crystalline MoNbC2 on top of Al2O3, with 2 O/nm² at the interface
functional: r2SCAN with HSE06 band edges
remark: a learned potential made the glass; doubtful
Schottky barrier to the valence band: 2.946 eV

Fe3Ni on top of Al2O3
functional: r2SCAN with HSE06 band edges
remark: a learned potential made the glass; doubtful
Schottky barrier to the valence band: 3.969 eV

Au3Lu on top of Al2O3
functional: r2SCAN with HSE06 band edges
remark: a learned potential made the glass; doubtful
Schottky barrier to the valence band: 4.18 eV

BaCr on top of HfO2
functional: r2SCAN with HSE06 band edges
remark: a learned potential made the glass; doubtful
Schottky barrier to the valence band: 4.576 eV

crystalline ZrC on top of Al2O3
functional: r2SCAN with HSE06 band edges
remark: a learned potential made the glass; doubtful
Schottky barrier to the valence band: 3.817 eV

crystalline TaAlN2 on top of Al2O3, with 2 O/nm² at the interface
functional: r2SCAN with HSE06 band edges
remark: a learned potential made the glass; doubtful
Schottky barrier to the valence band: 4.149 eV

Pt3Tl on top of Al2O3
functional: r2SCAN with HSE06 band edges
remark: a learned potential made the glass; doubtful
Schottky barrier to the valence band: 3.647 eV

crystalline NbZrC2 on top of HfSiO4, with 4.5 O/nm² at the interface
functional: r2SCAN with HSE06 band edges
remark: a learned potential made the glass; doubtful
Schottky barrier to the valence band: 4.651 eV

B0.8Y0.2O1.5/4H-SiC interface
functional: r2SCAN with hybrid band edges
remark: a learned potential made the glass
hole tunneling barrier: 2.598 eV

Mo3Nb on top of Al2O3
functional: r2SCAN with HSE06 band edges
remark: a learned potential made the glass; doubtful
Schottky barrier to the valence band: 4.33 eV

VY on amorphous HfO2
functional: r2SCAN with HSE06 band edges
remark: a learned potential made the glass; doubtful
Schottky barrier to the valence band: 4.51 eV

crystalline Ti3VC4 on amorphous HfO2 with 7 O/nm² between them
functional: r2SCAN with HSE06 band edges
remark: a learned potential made the glass; doubtful
Schottky barrier to the valence band: 4.205 eV